With r2SCAN, we obtain for AlCaHfIr2 (No. 119) a bulk modulus B0 of 131 GPa. With r2SCAN+U, we obtain for MgV6O15 (Cm) a bulk modulus B0 of 76 GPa. Calculations on La2Ni3Zn (No. 69) with r2SCAN yield a bulk modulus B0 of 82 GPa. With r2SCAN, we obtain for C4Ta3Ti (No. 221) a bulk modulus B0 of 323 GPa. With HSE06, we obtain for AlLa2Pt2 (No. 71) a bulk modulus B0 of 99 GPa. Calculations on AgRu2Sc3 (No. 123) with r2SCAN yield a bulk modulus B0 of 116 GPa. With MACE-MPA-0 (machine-learned potential), we obtain for Al2Hf2LiNi3 (No. 156) a bulk modulus B0 of 123 GPa. With r2SCAN+U, we obtain for Cr2SbO6 (P42/mnm) a bulk modulus B0 of 232 GPa. Calculations on SrZn2TeO6 (R-3) with MACE-MPA-0+D3(BJ) (machine-learned potential) yield a bulk modulus B0 of 103 GPa. Calculations on CuGe2Ta (No. 129) with r2SCAN yield a bulk modulus B0 of 160 GPa. With PBEsol, we obtain for CsIO6Sn (No. 149) a bulk modulus B0 of 49 GPa. Calculations on Hf2S5Se3Sn2 (No. 156) with PET-OMat-S+D3(BJ) (machine-learned potential) yield a bulk modulus B0 of 40 GPa. Calculations on AgF6Zr (No. 2) with r2SCAN yield a bulk modulus B0 of 14 GPa. Calculations on MgNaO6ScW (No. 146) with r2SCAN yield a bulk modulus B0 of 149 GPa. With r2SCAN, we obtain for AsBi2In8P3 (No. 6) a bulk modulus B0 of 54 GPa. Calculations on HfSiW (No. 62) with r2SCAN yield a bulk modulus B0 of 210 GPa.